Simulation summary

| Crystal | Symmetry | System | Method | Remark | Result |
|---|---|---|---|---|---|
| Mg2NiAl | P6_3/mmc | uniaxial strain ε = -1.5% along [1-100] | PBEsol+DMFT | - | electronic specific heat coefficient 3.224 mJ/(mol K²) |
| W-P-Pt glass (18 at.% P and 8 at.% Pt, balance W) | - | - | r²SCAN | a learned potential made the glass | density of states at the Fermi level 0.57 per eV per atom; unrenormalized Sommerfeld coefficient γ 1.6 ×10⁻⁴ k_B/K per atom |
| IrNiSi | P4/nmm | P = 1.5 GPa | PBEsol+DMFT | - | electronic specific heat coefficient 7.188 mJ/(mol K²) |
| Cs3Cu2CdCl9 | P-3m1 | - | r2SCAN+rVV10 | - | E_hull 31 meV atom⁻¹; cohesive energy of the solid 3.16 eV per atom; density of states at the Fermi level 0.05 per eV per atom; γ_bare 1.8 mJ/(mol K²); ρ_calc 4.23 g/cc |